TiSnO4 in Cm, temperature: 300 K
functional: DFT-r2SCAN
intragrain lattice thermal conductivity along a for a grain size of 100 nm: 5.2 W/m·K
grain-interior phonon thermal conductivity parallel to b at 100 nm grain size: 6.6 W/m·K
κ_L ∥ c (within one 100 nm grain): 4.8 W/m·K

La6MgCu in I4/mmm
functional: DFT-r2SCAN
magnetization M: 0.00 μ_B/atom

La2NiGa10 in I4/mmm
functional: DFT-r2SCAN
CIELAB lightness L*: 83
redness (a*): -1
CIELAB yellow-blue coordinate b*: 3
C*: 3

BiMnO(AsO4) in P-1, (010) surface, ending in half a plane of O over half a plane of Bi, half a plane of Bi, half a plane of O and O, from the bulk band edges
functional: DFT-HSE06
surface IP: 5.23 eV

NbRhPdAu in I-4m2
functional: DFT-r2SCAN
remark: metallic, and in good metals electrons carry most of the heat
Pugh's ratio B/G: 2.76
longitudinal acoustic velocity: 5.02 km s⁻¹
speed of sound (transverse waves): 2.48 km s⁻¹
average elastic wave velocity v_m: 2.79 km s⁻¹
Debye characteristic temperature: 332 K
minimum lattice thermal conductivity: 0.89 W/m·K

amorphous Ti60Nb26Hf14 oxide
functional: r2SCAN+rVV10
remark: a learned potential made the glass
isochoric specific heat capacity from harmonic phonons at 500 K: 0.611 kJ/(kg K)
isochoric specific heat capacity from harmonic phonons at 600 K: 0.634 kJ/(kg K)

Na2Hg(SO4)2 in C2/c
functional: DFT-r2SCAN
m_e*: 0.70 m0

Tl2YInBr6 in R3
functional: r2SCAN+rVV10
m_e*: 1.60 m0

Mg3Ir2Cu in Cmmm
functional: PET-MAD-S 1.6 (machine-learned potential)
formation energy from the elements: -0.31 eV per atom

C24H12Br2F8N6O2 in P-1
functional: r2SCAN+rVV10
energy above the hull (EAH): 413 meV/atom
cohesive energy: 5.01 eV per atom
crystallographic density D_x: 2.02 g/cm^3

RhIrPd2 in R3m
functional: DFT-r2SCAN
DOS at E_F with SOC: 1.23 per eV per atom

LaHgHfAs3 in P2_1/m
functional: optB88-vdW
cell volume per atom: 24.0 Å3/atom

double perovskite Ca3WO6
functional: DFT-r2SCAN
median photon energy of the optical transitions: 8.392 eV

ScPd4Sb in C2/m
functional: DFT-r2SCAN
imaginary dielectric function ε_2 (interband only) at 0.5 eV: 44
imaginary dielectric function ε_2 (interband only) at 0.75 eV: 26
imaginary dielectric function ε_2 (interband only) at 1 eV: 21
imaginary dielectric function ε_2 (interband only) at 1.25 eV: 20
imaginary dielectric function ε_2 (interband only) at 1.5 eV: 18
imaginary dielectric function ε_2 (interband only) at 2 eV: 16

Be2SeS in I-42d
functional: DFT-r2SCAN
m_e* in the ab plane: 0.35 m0
m_e*[001]: 0.39 m0

Ir (001) on a wurtzite-structured AlN (11−20) substrate
functional: r2SCAN+rVV10 with HSE06 band edges
n-type Schottky barrier height: 3.32 eV

Fe2Pt in I4/mmm
functional: DFT-r2SCAN
energy relative to competing phases: 51 meV/atom
density of states at the Fermi level: 0.86 per eV per atom

Cu16Fe7ScSn8Se32 in I-42m
functional: DFT-r2SCAN
formation energy from the elements: -0.40 eV per atom

AuSn2 in R-3m, +2.25% shear, axes [11-20] and [0001]
functional: DFT-HSE06
calculated energy band gap: 0.00 eV
measured: unstrained AuSn2 (Pbca): band gap = 0 eV (a metal, no gap)

Ti2Co, (001)-oriented film, roughly 10 Å in thickness, a {100} face of the cubic parent, outermost titanium substituted with vanadium
functional: PBEsol+DMFT
largest persistent d-electron local moment in the paramagnet: 1.836 μ_B
largest instantaneous d-shell magnetic moment: 2.601 μ_B
quasiparticle mass enhancement: 2.608

Na2LiCe3S6 in C2/m
functional: DFT-HSE06
calculated energy band gap: 2.84 eV

RbSr2CoO4 in Cmcm
functional: r2SCAN+U
m_e*[001]: 22 m0
electron effective mass along [100]: 31 m0

CsMg4BiSb2 in P4/mmm
functional: r2SCAN+rVV10
electric field gradient V_zz at Sb: -1.29 ×10²¹ V/m²
η of the EFG at Sb: 0.00
magnitude of e²qQ/h at the Sb site: 17.0 MHz
highest nuclear quadrupole resonance frequency of antimony: 5.09 MHz

Ta5Ni4P4 in P-1, Al_Ni, 1 in every 8 substituted
functional: DFT-r2SCAN
near-Fermi-level density of states (DOS, window half-width ≈ 0.4 eV): 0.339 states/eV per atom